Calculations on Ca5Al2Ge2N8 (Pbcn) with r²SCAN yield a Pugh's ratio B/G of 1.68, a longitudinal elastic wave velocity (v_l) of 7.86 km/s, a transverse sound velocity of 4.53 km/s, a mean sound velocity v_m of 5.03 km/s, a Debye characteristic temperature of 630 K and a lower limit of lattice thermal conductivity of 1.7 W/(m·K).
Calculations on YPd5S (P4/mmm) with r²SCAN (remark: metallic, and in good metals electrons carry most of the heat) yield a Pugh's ratio B/G of 3.58, a longitudinal elastic wave velocity (v_l) of 4.52 km/s, a transverse sound velocity of 2.04 km/s, a mean sound velocity v_m of 2.30 km/s, a Debye characteristic temperature of 269 K and a lower limit of lattice thermal conductivity of 0.74 W/(m·K).
With r²SCAN, we obtain for Dy3Ir3Ga8 (Immm) (remark: metallic, and in good metals electrons carry most of the heat) a Pugh's ratio B/G of 1.82, a longitudinal elastic wave velocity (v_l) of 4.23 km/s, a transverse sound velocity of 2.38 km/s, a mean sound velocity v_m of 2.65 km/s, a Debye characteristic temperature of 302 K and a lower limit of lattice thermal conductivity of 0.73 W/(m·K).
With r2SCAN+rVV10, we obtain for Sr2ZnBi2 (Ibam) a Pugh's ratio B/G of 1.83, a longitudinal elastic wave velocity (v_l) of 3.11 km/s, a transverse sound velocity of 1.75 km/s, a mean sound velocity v_m of 1.95 km/s, a Debye characteristic temperature of 181 K and a lower limit of lattice thermal conductivity of 0.36 W/(m·K).
With r²SCAN, we obtain for LaMo2B6 (Immm) (remark: metallic, and in good metals electrons carry most of the heat) a Pugh's ratio B/G of 1.46, a longitudinal elastic wave velocity (v_l) of 8.16 km/s, a transverse sound velocity of 4.89 km/s, a mean sound velocity v_m of 5.41 km/s, a Debye characteristic temperature of 730 K and a lower limit of lattice thermal conductivity of 2.1 W/(m·K).
Calculations on FeSn4 (I4/mmm) with r²SCAN (remark: metallic, and in good metals electrons carry most of the heat) yield a Pugh's ratio B/G of 1.65, a longitudinal elastic wave velocity (v_l) of 3.92 km/s, a transverse sound velocity of 2.27 km/s, a mean sound velocity v_m of 2.52 km/s, a Debye characteristic temperature of 260 K and a lower limit of lattice thermal conductivity of 0.57 W/(m·K).
With r²SCAN, we obtain for CaPd2F11 (I4/mcm) a Pugh's ratio B/G of 2.27, a longitudinal elastic wave velocity (v_l) of 4.91 km/s, a transverse sound velocity of 2.59 km/s, a mean sound velocity v_m of 2.89 km/s, a Debye characteristic temperature of 357 K and a lower limit of lattice thermal conductivity of 0.97 W/(m·K).
Calculations on Mn2Ni9Ga (P4/mmm) with r²SCAN (remark: metallic, and in good metals electrons carry most of the heat) yield a Pugh's ratio B/G of 2.02, a longitudinal elastic wave velocity (v_l) of 6.02 km/s, a transverse sound velocity of 3.29 km/s, a mean sound velocity v_m of 3.67 km/s, a Debye characteristic temperature of 489 K and a lower limit of lattice thermal conductivity of 1.4 W/(m·K).